Computed values

| Crystal | Space group | Functional | Result |
|---|---|---|---|
| Y3Ru2Zn | P4/mmm | r2SCAN meta-GGA | average volume per atom 21 Å³/atom |
| Ca2MgIr2 | Immm | r2SCAN meta-GGA | Ir 5d orbital occupancy per atom 8.6; centre of gravity of the occupied Ir 5d states with respect to the Fermi energy -2.25 eV |